Calculated properties

optPBE-vdW run on Pt2Co3In3 (space group P-62m) (remark: another spin order may be lower) finished: net magnetic moment = 3.88 μB/formula unit
r2SCAN+SOC run on rutile vanadium dioxide (space group P42/mnm, tetragonal) finished: net magnetic moment = 1.00 μB per formula unit
r2SCAN+rVV10 run on sodium fluoroborate (space group P6222, hexagonal) finished: magnetic moment = 0.00 μB per formula unit
PBEsol run on CoGa2O4 (space group Fd-3m) finished: total magnetic moment = 0.00 μB/formula unit